r²SCAN gives tetragonal PtIrYGe2 (P4/nmm) a unscreened plasma energy of free electrons of 4.23 eV, a least unscreened plasma energy over polarisations of 2.75 eV, a lowest plasmon of 18.40 eV, a plasmonic quality −ε1/ε2 at 633 nm of 0.12, a sunlight absorbed by an opaque piece of 46 % and a daylight through a 10 nm film of 32 %.
r2SCAN+U+rVV10 gives monoclinic Co2TlCsCl6 (C2/c) an energy above hull of 76 meV/atom, a density of 3.82 g/cm³ and a formation energy with spin-orbit coupling of -1.273 eV/atom.
PET-OMAD-S (machine-learned potential) predicts that Ni6Nb7 mu phase (-1% uniaxial strain parallel to [1-100]) has a volume of 14.0 Å³ per atom.
HSE gives LiYbSe2 (R-3m) (remark: 4f levels left out) a calculated band gap of 2.48 eV.
r²SCAN gives orthorhombic Zn7Ir5Sr (Imm2) a formation energy of -0.28 eV per atom.
r²SCAN predicts that monoclinic Bi6In3CaSr2 (C2/m) (remark: without LO-TO splitting) has a highest zone-center phonon of 150 cm⁻¹.
r²SCAN gives trigonal Ag2YGdO4 (P-3m1) a field gradient Vzz (Ag) of -20.8 ×10²¹ V/m², a field gradient's asymmetry (Ag) of 0.00, a field gradient Vzz (Gd) of 22.6 ×10²¹ V/m², a field gradient's asymmetry (Gd) of 0.00, a quadrupole coupling size (Gd) of 694 MHz and a highest NQR line (Gd) of 347 MHz.
r²SCAN predicts that a Be substitutional on Sn in A15 SnTa3 (1 in every 8 substituted) has a density of states within about 0.4 eV of the Fermi level of 0.967 states/eV per atom.
r2SCAN+U predicts that monoclinic VCo2O5 (C2/c) has a shear modulus of 59 GPa and a Young's modulus of 154 GPa.
r2SCAN+rVV10 predicts that a film of Zr(0001) on Ta2C(01−11) has a work of separation of 4.24 J/m², a work of adhesion (at most twice the metal's surface energy) of 3.90 J/m², a contact angle of 0 degrees and a spacing of 2.32 Å.
r²SCAN gives monoclinic Ni5Co2Fe2 (C2/m) a nearest neighbours (Co–Ni) of 2.45 Å, a nearest neighbours (Fe–Co) of 2.46 Å and a nearest neighbours (Ni–Ni) of 2.46 Å.
r2SCAN+U and HSE06 predicts that Na2CrH2F8 (C2/m) has a strongest infrared line of 3179 cm-1, a strongest infrared line's intensity of 4977 km/mol, a total infrared intensity of 8779 km/mol and a highest polar longitudinal frequency of 3310 cm-1.
r2SCAN+U predicts that Mg30CoTiO32 (P4/mmm) has a formation energy of -2.98 eV per atom.
HSE03 gives orthorhombic Hg6Mg2Sr (Immm) (in the SrMg2Zn6 lattice) a calculated band gap of 0.00 eV.
r²SCAN gives La2Pd3ZnSi4 (P-4m2) an elastic constant (C11) of 204 GPa, an elastic constant (C12) of 62.0 GPa, an elastic constant (C13) of 93.1 GPa, an elastic constant (C33) of 182 GPa, an elastic constant (C44) of 71.6 GPa and an elastic constant (C66) of 41.4 GPa.
r2SCAN + SOC predicts that hole transport in trigonal barium zincate (BaZnO2) (P3121) has a Seebeck coefficient at 300 K (doping 1e+18 per cm³) of 688 μV/K, a Seebeck coefficient at 300 K (doping 1e+19 per cm³) of 490 μV/K, a Seebeck coefficient at 300 K (doping 1e+20 per cm³) of 298 μV/K and a Seebeck coefficient at 300 K (doping 1e+21 per cm³) of 136 μV/K.
SCAN predicts that AsGaO2S (P4mm) has a calculated smallest direct gap of 2.227 eV.
Boltzmann equation in r2SCAN predicts that monoclinic GaTlCs6Sb4 (Cm) has a mean width of the phonons, as a share of their frequency, at 300 K by the Boltzmann equation in r2SCAN of 8.20 %.
r²SCAN predicts that hexagonal ZnHf4C2As (P-6m2) has a states at the Fermi level of 0.52 per eV per atom.
r2SCAN+rVV10 predicts that monoclinic C4H6N8O8 (P21) has a nearest neighbours (C–H) of 1.09 Å, a nearest neighbours (O–N) of 1.21 Å and a nearest neighbours (N–N) of 1.36 Å.
HSE predicts that monoclinic CrRbP2Se4S3 (C2) has a calculated band gap of 2.60 eV.
r2SCAN + SOC predicts that 2H-silicon carbide has a valence spin splitting of 0.00 meV and a conduction spin splitting of 0.00 meV.
PET-MAD-S 1.6 (machine-learned potential) gives monoclinic Cu2Ba2STeSe (Cm) (+1% biaxial strain parallel to (001)) a lowest optical phonon at the zone centre (negative if imaginary) of 47.20 cm⁻¹.
r2SCAN+U predicts that monoclinic BaV2O14H2Se4 (P21/c) has a calculated least direct gap of 2.15 eV.
r²SCAN gives orthorhombic AlIr2MgCa2 (Ibam) a bulk modulus of 71 GPa.
HSE gives h-boron nitride (applied [11-20]–[1-100] shear of +3%) a calculated band gap of 5.40 eV. As measured, unstrained BN (hexagonal, P63/mmc) has a band gap of 6.0 eV.
r²SCAN predicts that monoclinic TeSe3O9 (Cc) has an electron Frohlich coupling of 5.01, an electron polaron binding of 288 meV, a hole Frohlich coupling of 9.72 and a mean longitudinal polar phonon of 53 meV.
HSE predicts that Cu on In's site in amorphous InGaZnO4 (mean over sites) (remark: this method missed its lab check; a learned potential made the glass) has a vertical level above valence band (charge 0 to -1) of 2.30 eV, a vertical level below conduction band (charge 0 to -1) of 0.39 eV, a vertical level above valence band (charge -1 to 0) of 0.23 eV, a vertical level below conduction band (charge -1 to 0) of 2.49 eV, a vertical level above valence band (charge -2 to -1) of 2.03 eV and a vertical level below conduction band (charge -2 to -1) of 0.66 eV.
DD-RSH-CAM gives interstitial O in BaTi5O11 (P21/c) (remark: further charges may be stable) a transition level above valence band (0/-2) of 3.39 eV and a transition level below conduction band (0/-2) of 2.14 eV.
r2SCAN+DMFT at 600 K with a fixed double counting predicts that Na3VMn6Ga2As8 (P-3m1) (double counting: fixed, bands: r2scan, kelvin: 600) has a resistivity's change with a tenth of the assumed scattering rate of 6 %, a paramagnet's power factor at 600 K by DMFT of 0.4 μW/(cm K²) and a paramagnet's electronic thermal conductivity at 600 K by DMFT of 2.1 W/(m K).
r²SCAN gives melt-quenched amorphous Si0.69Al0.2Zn0.11O1.79 (remark: a learned potential made the glass) a static dielectric constant of 5.307.
GGA-PBEsol predicts that trigonal WSnBaO6 (P312) has a calculated band gap of 2.39 eV.